NaCaNb2O6 (Pmn2_1, No. 31) was studied in DFT (r2SCAN), where its difference in %R between polarizations (λ = 633 nm) equals 1 points, its imaginary part of the interband dielectric function averaged over 800–2500 nm equals 0.5, its average C_abs/V of a small sphere in water (λ = 700–1350 nm) equals 36.1 μm² per μm³ and its average C_abs/V of a small sphere in water (λ = 400–700 nm) equals 1.8 μm² per μm³.